Compound & Space group & Method & Magnon band width [meV] \\
\hline
Sr2RhTiO6 & C2/m & DFT-r2SCAN & 250 \\
ScZrF6 & Fm-3m, no. 225 & DFT-r2SCAN & 210 \\